Calculated properties

crystal	symmetry	system	functional	remark	result	experiment
CoRh2Te4	C2/m	-	r2SCAN	-	electric field gradient V_zz at Co -3.33 ×10²¹ V/m²; cobalt electric field gradient (EFG) asymmetry parameter 0.83; magnitude of e²qQ/h at the Co site 33.8 MHz; highest ν_NQR(Co) 6.70 MHz; electric field gradient V_zz at Rh 2.37 ×10²¹ V/m²; rhodium electric field gradient (EFG) asymmetry parameter 0.89	-
CrMnSb2O8	Cmmm	(100) surface, 9.6 Å film	PBEsol	not the ground state; doubtful: this method may have relaxed the cell to another structure than the given one	electronic density of states near the Fermi level (within about 0.2 eV) 0.177 states/eV per atom; spin polarisation of the electronic states near the Fermi level 85.80 %; largest local spin magnetic moment μ_spin 2.757 μ_B	-
Ba4HfO6	R-3c	neutral vacant Ba site, under Ba-rich growth conditions, 6a site at x = 0, y = 0, z = 0.25	r2SCAN	-	formation energy before relaxation 7.83 eV	-
Cd2OS	Cm	-	r2SCAN	-	phonon cutoff frequency 468 1/cm; ω_LO,max at Γ 468 1/cm; average phonon frequency ⟨ω⟩ 210 1/cm; Debye temp. (from avg. phonon frequency) 403 K; widest phononic band gap 56 1/cm; zero-point energy correction 39.1 meV/atom	-
Rb5KO3	P2/m	-	r²SCAN+rVV10	-	E_above_hull 7 meV/atom; cohesive energy 2.65 eV per atom; crystal density 3.90 g/cc	-
Sc3GaAlN5	I4mm	-	PBEsol	without LO-TO splitting	ω_max(Γ) 753 1/cm	-
Li2TaBiO6	R3	+4.5% shear deformation between [0001] and [11-20]	HSE06+BSE	-	median photon energy of the optical transitions 6.097 eV	-
Rb2VBr6	Immm	-	r²SCAN+U+rVV10	-	effective DOS N_v (T = 300 K) 1.2e+20 per cm³; E(VB) − E(VB−1) in the spin channel of the valence-band maximum 0.00 eV; energy separation between the spin-up and spin-down valence-band maxima 0.02 eV	-
PdAu4Zn3	I4/mmm	-	r2SCAN	metallic, and in good metals electrons carry most of the heat	Pugh's ductility index (B/G) 4.49; speed of sound (longitudinal) 3.62 km s⁻¹; speed of sound (transverse waves) 1.50 km s⁻¹; average acoustic velocity 1.70 km s⁻¹; Θ_D 202 K; lower limit of lattice thermal conductivity 0.59 W/(m K)	-
Sc3Ni6Zn2	Im-3m	-	r2SCAN	-	unscreened Drude plasma energy 2.64 eV; lowest plasmon energy 13.23 eV; localized surface plasmon resonance quality factor −ε_1/ε_2 at 633 nm 0.36; solar energy absorption of an opaque layer 38 %; VLT (10 nm film) 19 %; mean ε2 over 800–2500 nm (interband only, no Drude term) 41	-
MgZnSe2	P-4m2	Zn on Se's site	r²SCAN+rVV10 with HSE06 band edges	further charges may be stable	(+4/+2) thermodynamic transition level above the valence band edge 0.17 eV; (+4/+2) thermodynamic transition level below the conduction band edge 2.77 eV; (+2/+1) thermodynamic transition level above the valence band edge 1.43 eV; (+2/+1) thermodynamic transition level below the conduction band edge 1.51 eV; (+1/0) thermodynamic transition level above the valence band edge 1.77 eV; (+1/0) thermodynamic transition level below the conduction band edge 1.17 eV	-
wolframite-type ScNbO4	P2/c	(001) surface, ending in O over O and ScNb	r2SCAN	-	E − E_VBM of occupied surface states 0.46 eV; average surface stress (f_xx + f_yy)/2 (positive in tension) 0.9 N/m	-
Nb2MoPd	P4/mmm	-	r2SCAN	-	formation energy -0.2 eV per atom	-
Ba2SrCaSe4	P2/m	-	r²SCAN+rVV10	-	conduction-band density-of-states effective mass 0.65 m₀; N_C (300 K) 1.3e+19 per cm³; energy difference between the first and second conduction bands 0.05 eV; hole effective mass m_h* 0.84 m₀; m_h* (DOS) 1.0 m₀; effective DOS N_v (T = 300 K) 2.5e+19 per cm³	-
zinc blende GaP	F-43m	vacant P site, in the growth environment that most promotes this defect	r²SCAN with HSE06 band edges	further charges may be stable	midgap formation energy 2.89 eV	-
Mg4Ag3Au	R-3m	-	r2SCAN	-	average QTAIM atomic volume of Mg 6.1 Å^3; average QTAIM atomic volume of Ag 28.2 Å^3; average QTAIM atomic volume of Au 33.7 Å^3	-
a-Ga–Ge–W–Zn–O (10.5 at.% Ga, 10.5 at.% Ge, 7 at.% W, 7 at.% Zn and 64.9 at.% O)	-	-	r²SCAN+rVV10	a learned potential made the glass; this method failed its lab check; its conductivities tend to be low	AF thermal conductivity at 100 K 0.343 W/(m K); AF thermal conductivity at 150 K 0.439 W/(m K); AF thermal conductivity at 200 K 0.499 W/(m K); AF thermal conductivity at 250 K 0.541 W/(m K); AF thermal conductivity at 400 K 0.612 W/(m K); AF thermal conductivity at 500 K 0.636 W/(m K)	-
CaF2-type CoSi2	-	Sb-for-Co substitution, substitution level 1/8	PBEsol	-	electronic density of states near the Fermi level (within about 0.4 eV) 0.240 states/eV per atom	-
MgPd6In8	R-3	-	r2SCAN	-	plasma energy ħω_p 5.15 eV; √⟨v_F²⟩ 8.52 ×10⁵ m/s; interconnect figure of merit ρλ 16.8 ×10⁻¹⁶ Ω m²; minimum plasma frequency 4.67 eV; plasma frequency along the direction where it is highest 5.37 eV; electrical resistivity times electron mean free path (ρ·λ) for transport along the best axis 16.1 ×10⁻¹⁶ Ω m²	-
Be4Pd2Se5S	P-4m2	-	r2SCAN	-	net magnetic moment μ 0.0 μB per atom	-
a-Na2Si2O5	-	vanadium-for-Si substitution	HSE06	this method missed its lab check; a learned potential made the glass; HSE06 spreads holes too much in silica	trap level σ over sites (vertical transition +1 → 0, energies from E_v) 0.46 eV; trap level σ over sites (vertical transition 0 → +1, energies from E_v) 0.31 eV; trap level σ over sites (vertical transition -1 → 0, energies from E_v) 0.55 eV; trap level σ over sites (vertical transition -2 → -1, energies from E_v) 0.99 eV	-
SiC	P3m1	+0.75% shear deformation between [11-20] and [0001]	LDA	doubtful	effective mass of electrons 0.35 m₀	unstrained SiC (alpha, wurtzite, P63mc): electron mass 0.6 m_e (300 K)
CaBe2Sb2	C2/m	-	HSE06	-	computed direct gap E_g^dir 1.57 eV; crystal density 4.56 g/cc	-
Na3InU3Se8	R-3m	-	r²SCAN+rVV10	-	spin polarisation of the current 76 %	-